orthorhombic In1 Mg2 Zn1 (Cmmm) was studied in DFT (r2SCAN), where its D_calc equals 4.696 g/cm3, its average nearest-neighbor distance equals 3.013 angstrom, its a-axis lattice constant equals 6.027 angstrom, its lattice parameter b equals 8.368 angstrom, its lattice parameter c equals 3.208 angstrom and its Zn-site bond length averaged over the 14 nearest neighbours equals 3.222 angstrom.

tetragonal Au2 Sn2 Sr1 (I4/mmm) was studied in DFT (r2SCAN), where its D_calc equals 9.32 g/cm3, its E_coh per atom equals 3.55 eV atom⁻¹ and its DOS(EF) equals 0.324 per eV per atom.

orthorhombic Cs2 S1 (Pnma) was studied in r2SCAN+U+rVV10, where its D_calc equals 4.23 g/cm3 and its E_compound − E_competing phases equals -170 meV/atom. Experimentally, it has a density of 4.19 g/cm³ (direct density measurement).

tetragonal Al13 Ti7 (P4/mmm) (no spin) was studied in DFT (r2SCAN), where its D_calc equals 3.62 g/cm3, its E_coh per atom equals 4.38 eV atom⁻¹ and its DOS(EF) equals 0.562 per eV per atom.